Calculated properties

DFT-r2SCAN gives SnV2O6 (P-31m) a total magnetic moment per formula unit of 2.00 μB. r²SCAN+rVV10 predicts that KY2PaO6 (P-3m1) has a total magnetic moment per formula unit of 0.00 μB. DFT-PBE gives Co4Zr4Si7 (I4/mmm) a total magnetic moment per formula unit of 0.00 μB. r²SCAN+rVV10 predicts that sodium hexafluorotantalate (NaTaF6) (R-3) has a total magnetic moment per formula unit of 0.00 μB.